Computed values

Task: estimate the PBEsol, with independent particles result for BiInS$_2$ [P6$_3$/mcm] (gap: HSE06, wavelength: 193, period: 100, width: 30, height: 150).
Answer: film RI at 193 nm 1.65 and extinction coefficient k of the film at 193 nm 1.94